DFT results

PuF5 [I4/m] by r²SCAN+rVV10 => distance to the convex hull 2 meV/atom, cohesion energy 4.73 eV per atom, crystal density 6.39 g/cc, heat of formation with spin-orbit effects included -3.441 eV per atom